With DFT-LDA, we obtain for WSSe (P-3m1) a cell volume V of 109.4 Å³, a number of atoms in the cell of 6 and a volume per atom of 18.23 Å³.
With DFT (r2SCAN), we obtain for L12-ordered Pt3Co a conventional cell volume of 58.00 Å³, a number of formula units Z of 1 and a volume per atom of 14.50 Å³.
Calculations on In3GaPSb3 (Pm) with DFT (r2SCAN) yield a volume of the conventional unit cell of 249.2 Å³ and a number of formula units Z of 1.
Calculations on Nb2Co (P-3m1) with DFT (r2SCAN) yield a unit cell volume of 94.15 Å³ and a number of formula units Z of 2.
Calculations on intermetallic MnCoPd (P3m1) with DFT (PBE) yield a cell volume of 40.82 Å³ and a number of formula units Z of 1.
With r2SCAN+D4, we obtain for the potassium rubidium fluoride K3RbF4 (Cmmm) a volume of the unit cell of 313.2 Å³, a number of formula units Z of 2 and a volume per atom of 19.57 Å³.
Calculations on the lithium ruthenium silicide LiRuSi (P4/nmm) with DFT (r2SCAN) yield a conventional cell volume of 102.0 Å³ and a number of formula units Z of 2.
With DFT (r2SCAN), we obtain for the nickel palladium germanide Ni2PdGe (I4/mcm) a unit cell volume of 199.4 Å³ and a number of atoms in the cell of 16.
Calculations on AgUO6P (P4/nmm) with DFT (r2SCAN) yield a volume of the unit cell (18 atoms) of 376.0 Å³ and a volume per atom of 20.89 Å³.
Calculations on the silver manganese vanadium oxide Ag2MnV3O10 (Pm) with PBE+U yield a cell volume of 219.7 Å³ and a number of atoms in the cell of 16.
With r2SCAN+rVV10, we obtain for the potassium scandium telluride K2Sc6Te9 (P63/mcm) a unit cell volume (34 atoms) of 1068 Å³ and a volume per atom of 31.42 Å³.
With HSE06+D3, we obtain for LuOAt (P4/nmm) a volume of the conventional unit cell (Z = 2) of 136.6 Å³.